Computed values

According to r2SCAN, BeS (space group P42/mnm) has a mean on site force constant (Be) of 142 N/m and a mean on site force constant (S) of 189 N/m.